crystal, space group, system, method, remark, result
hexagonal intermetallic BaRu3Cu2, "P6/mmm, #191", -, TM, -, density of states within about 0.2 eV of the Fermi level 1.161 states/eV per atom
orthorhombic Pb2 Se1 Te2, "Cmcm, #63", -, vdW-DF2, -, density of states within about 0.2 eV of the Fermi level 0.597 states/eV per atom
MoAl3, P63/mmc, -, PBEsol, -, density of states within about 0.2 eV of the Fermi level 0.706 states/eV per atom
rhombohedral Bi2 Sb1 Te1, "R-3m, #166", "(10-10) facet, 4.0 Å thick film", HSE06, doubtful, density of states within about 0.2 eV of the Fermi level 0.490 states/eV per atom
tetragonal intermetallic LaAu2ZnIn, "P4/nmm, #129", -, PBEsol, doubtful, density of states within about 0.2 eV of the Fermi level 0.644 states/eV per atom
BaRh2Sn, R-3m, -, LDA, -, density of states within about 0.2 eV of the Fermi level 0.723 states/eV per atom; mean Fermi velocity 4.236 10⁵ m/s
rhombohedral Pd3S2 (palladium sulfide), "R32, #155", "(10-11) facet, 8.7 Å thick film", optB88-vdW, -, density of states within about 0.2 eV of the Fermi level 0.454 states/eV per atom
rhombohedral Mo2TiTe6 (molybdenum titanium telluride), "R-3, #148", -, mBEEF, -, density of states within about 0.2 eV of the Fermi level 0.419 states/eV per atom
Mg2LiNi, P4/mmm, -, rMS-RPBEl, -, density of states within about 0.2 eV of the Fermi level 0.595 states/eV per atom
rhombohedral AuIn2Pd2Sb (gold indium palladium antimonide), "R-3m, #166", -, optB88-vdW, -, density of states within about 0.2 eV of the Fermi level 0.493 states/eV per atom
VCoGa2, P4/mmm, -, OFR2, -, density of states within about 0.2 eV of the Fermi level 0.591 states/eV per atom; mean Fermi velocity 3.081 10⁵ m/s
tetragonal intermetallic Ca2CdIn, "P4/mmm, #123", -, r²SCAN, -, "density of states within about 0.2 eV of the Fermi level 0.509 states/eV per atom; mean Fermi velocity 6.471 10⁵ m/s; Drude plasma energy (mean over directions) 5.551 eV; Drude plasma energy (in the basal plane) 5.906 eV; Drude plasma energy (along c) 4.763 eV; resistivity times mean free path, ρλ (mean over directions) 13.94 10⁻¹⁶ Ω m²"
Ca4La2AlInO2, I4/mmm, -, LDA (VWN), -, density of states within about 0.2 eV of the Fermi level 0.282 states/eV per atom
trigonal intermetallic SrLuPt2Ga2, "P-3m1, #164", -, SOGGA, -, density of states within about 0.2 eV of the Fermi level 0.524 states/eV per atom
Cr2NbWN4, P3m1, -0.8% biaxial strain in the (0001) plane, r²SCAN, -, "density of states within about 0.2 eV of the Fermi level 0.375 states/eV per atom; mean in-plane stress, positive in tension -4.395 GPa"
monteponite (CdO), -, +1.6% (001) biaxial strain, PBEsol, -, "density of states within about 0.2 eV of the Fermi level 0.198 states/eV per atom; mean Fermi velocity 2.284 10⁵ m/s; energy relative to the unstrained cell 3.910 meV/atom; mean in-plane stress, positive in tension 3.039 GPa"
orthorhombic intermetallic YLuAu6, "Pmm2, #25", uniaxial [001] strain of -0.75%, r2SCAN+SOC, -, "density of states within about 0.2 eV of the Fermi level 0.331 states/eV per atom; energy relative to the unstrained cell 0.346 meV/atom; uniaxial stress, positive in tension -0.826 GPa"
WAl8, I4/mmm, +1% biaxial strain in the (001) plane, HSE06, -, "density of states within about 0.2 eV of the Fermi level 0.417 states/eV per atom; energy relative to the unstrained cell 1.637 meV/atom; mean in-plane stress, positive in tension 1.685 GPa"
Mo2Co2Al, Immm, on the lattice of Ti2Co2Al, HSE06, -, density of states within about 0.2 eV of the Fermi level 0.536 states/eV per atom
monoclinic intermetallic Fe2CoNi3, "P2/m, #10", in the Fe2CoPt3 lattice, HSE12s, -, density of states within about 0.2 eV of the Fermi level 0.275 states/eV per atom; spin polarisation near the Fermi level -16.11 %; largest spin moment on one atom 3.565 μB
orthorhombic Zr2HfN3 (zirconium hafnium nitride), "Immm, #71", in the Zr2NbN3 lattice, LDA, -, density of states within about 0.2 eV of the Fermi level 0.316 states/eV per atom
orthorhombic intermetallic MoFeIr2, "Pmmm, #47", in the CrFeIr2 lattice, PBEsol, -, density of states within about 0.2 eV of the Fermi level 0.757 states/eV per atom; mean Fermi velocity 4.239 10⁵ m/s; spin polarisation near the Fermi level 11.61 %; shear modulus (Hill average) 211.8 GPa; Young's modulus (Hill average) 544.2 GPa; largest spin moment on one atom 2.004 μB
PbO2, C2/m, -, SCAN, -, density of states within about 0.2 eV of the Fermi level 0.119 states/eV per atom
trigonal Sc2N (scandium nitride), "P-3m1, #164", -, r²SCAN, -, density of states within about 0.2 eV of the Fermi level 0.896 states/eV per atom; mean Fermi velocity 2.488 10⁵ m/s